Computed values

| compound | space group | functional | result |
|---|---|---|---|
| Ge3 O8 Ti1 | Immm | GGA-PBEsol | volume of the unit cell 236.0 Å³; number of atoms in the cell 24 |
| K4 Nb1 O12 Ta3 | Im$\bar{3}$m | SevenNet-0 (machine-learned potential) | volume of the conventional unit cell (40 atoms) 526.3 Å³ |
| C2 V1 W1 | Pmm2 | MACE-MPA-0 (machine-learned potential) | cell volume (4 atoms) 39.34 Å³ |
| Ba1 Ga2 Se6 Si1 | P1 | DFT-LDA | unit-cell volume 248.6 Å³; number of atoms in the cell 10 |
| LaSbAs | P-6m2 | r²SCAN | conventional cell volume (Z = 1) 83.12 Å³; volume per atom 27.71 Å³ |
| Sc6RuTeSe | P-6 | r²SCAN | unit-cell volume 190.2 Å³; number of formula units Z 1 |
| Al1 Ir1 Th1 | P$\bar{6}$2m | r²SCAN | cell volume 185.8 Å³; number of atoms in the cell 9 |
| TaNb4 | I4/m | r2SCAN+SOC | volume of the conventional unit cell 180.2 Å³; number of atoms in the cell 10 |
| La1 Mn3 O12 Sc4 | Im$\bar{3}$ | r2SCAN+U | cell volume 458.4 Å³; number of formula units Z 2 |
| Ba1 Mg9 Zn3 | C2/m | r²SCAN | unit cell volume 580.3 Å³; number of atoms in the cell 26 |
| CoCuAl4 | P4/mmm | MACE-MPA-0 (machine-learned potential) | unit-cell volume (Z = 1) 92.90 Å³ |
| Ga3 Rh1 Y2 | P6$_3$/mmc | r²SCAN | volume of the unit cell 224.0 Å³; number of formula units Z 2; volume per atom 18.67 Å³ |
| Ba3 O6 Sc2 | I4/mmm | r²SCAN | unit-cell volume 369.9 Å³; number of formula units Z 2; volume per atom 16.81 Å³ |
| K2H4CoS2O10 | P-1 | PET-OMat-S (machine-learned potential) | cell volume 233.9 Å³; number of formula units Z 1 |
| Be3 S3 Se1 Sn1 | Pmm2 | GGA-PBEsol | conventional cell volume 145.6 Å³; number of atoms in the cell 8; volume per atom 18.19 Å³ |
| Ge1 In1 Sb1 | P2$_1$3 | HISS | unit cell volume 320.9 Å³; number of atoms in the cell 12 |